DFT results

GGA-PBEsol run on Sn7C (Pmm2, no. 25) finished: frequency of the lowest Γ-point optical mode (negative values denote imaginary frequencies) = 31.52 cm-1
r²SCAN run on VRuAs (Pnma, no. 62) finished: electronic density of states at the Fermi level N(EF) = 0.14 per eV per atom
r²SCAN run on Pd8SnAs2 (C2/m, no. 12) finished: Bader partial charge averaged over Pd sites = -0.14 e, Bader partial charge averaged over Sn sites = 0.81 e, Bader partial charge averaged over As sites = 0.17 e
r²SCAN run on KSrBiHfO6 (F-43m, no. 216) finished: volume per atom = 14 Å3/atom